Computed values

| Compound | Space group | Method | Remark | Result |
|---|---|---|---|---|
| wurtzite-derived Mg2SbN3 | #36 | r2SCAN | - | unit cell volume (24 atoms) 323.7 Å³ |
| SrScNpO6 | #163 | r2SCAN | - | unit cell volume (18 atoms) 275.6 Å³ |
| Sr2GaNbO6 | #87 | r2SCAN | - | unit cell volume (Z = 2) 245.2 Å³ |
| Co3In3P4 | #6 | r²SCAN+rVV10 | - | unit cell volume 1296 Å³; number of formula units Z 8 |
| In3As2 | P-3m1 | MACE-MPA-0 (machine-learned potential) | doubtful: it relaxed to a cell whose proportions differ from the given one's by over 8% | unit cell volume (Z = 1) 143.3 Å³ |
| Pb2Se3S | #42 | BEEF-vdW | - | unit cell volume 663.9 Å³; number of formula units Z 4 |
| TaPtCoZn | F-43m | PBEsol | not the ground state | unit cell volume 226.4 Å³; number of atoms in the cell 16; volume per atom 14.15 Å³ |
| LaPS | Pnma | r2SCAN | - | unit cell volume (Z = 4) 275.4 Å³; volume per atom 22.95 Å³ |
| Ga2Al2SiO8 | C2/m | PBE+D3 | - | unit cell volume (Z = 2) 263.5 Å³ |
| Sr5ZnNb36O96 | #5 | r2SCAN | - | unit cell volume (276 atoms) 3560 Å³ |
| FeCoB | #8 | PBEsol | - | unit cell volume (24 atoms) 204.7 Å³ |
| tetragonal MgF2 | - | r2SCAN | - | unit cell volume (6 atoms) 65.10 Å³ |
| Ta2Ni2Ga | #65 | r2SCAN | - | unit cell volume (Z = 2) 140.8 Å³ |
| Ba2HfSnO6 | #164 | HSE06 | - | unit cell volume 445.5 Å³; number of atoms in the cell 30 |
| BAl3N2P2 | #6 | PET-OMat-S (machine-learned potential) | - | unit cell volume (Z = 1) 106.3 Å³ |
| Ba3ScSbTeS3 | #147 | r²SCAN+rVV10 | - | unit cell volume 548.6 Å³; number of atoms in the cell 18 |
| Mg4AuGa | #166 | r2SCAN | - | unit cell volume (hexagonal axes, Z = 3) 396.4 Å³ |
| ZrHf2SeS5 | #8 | r²SCAN+D3(BJ) | - | unit cell volume (18 atoms) 412.3 Å³ |
| Ga4PAs3 | #38 | PET-OMat-S (machine-learned potential) | - | unit cell volume 368.9 Å³; number of formula units Z 2 |
| La3Ni2Al3 | Cmcm | r2SCAN | - | unit cell volume (Z = 4) 723.8 Å³ |
| SrCu2CdF8 | I-4 | r2SCAN | - | unit cell volume 319.9 Å³; number of formula units Z 2 |
| SrAuCuGe2 | I-4m2 | PET-OMAD-S (machine-learned potential) | - | unit cell volume 195.1 Å³; number of formula units Z 2 |
| Bi4Cu3V2O14 | #2 | r2SCAN | - | unit cell volume 308.7 Å³; number of formula units Z 1 |
| Nb2Cr4C3 | #129 | r2SCAN | - | unit cell volume (Z = 8) 848.9 Å³ |
| TaAl | #65 | r2SCAN | - | unit cell volume (4 atoms) 66.23 Å³ |
| Ni8Ge5Si3 | #6 | SevenNet-0 (machine-learned potential) | - | unit cell volume 209.3 Å³; number of formula units Z 1 |
| Li6MoNiAs4 | #23 | r²SCAN+rVV10 | - | unit cell volume 406.6 Å³; number of atoms in the cell 24 |
| HfNbV2N4 | #156 | r²SCAN+rVV10 | - | unit cell volume 78.23 Å³; number of formula units Z 1 |
| AuI | #138 | PBE+D3 | - | unit cell volume 256.2 Å³; number of atoms in the cell 8; volume per atom 32.02 Å³ |
| BeCu2SiTe4 | I-42m | PBEsol | - | unit cell volume (16 atoms) 392.7 Å³; volume per atom 24.54 Å³ |
| ZnNi2Co2O5 | R-3m | r²SCAN+U | - | unit cell volume (hexagonal axes, Z = 3) 284.1 Å³ |
| PbSn | P4/mmm | MACE-MPA-0 (machine-learned potential) | - | unit cell volume 63.81 Å³; number of formula units Z 1 |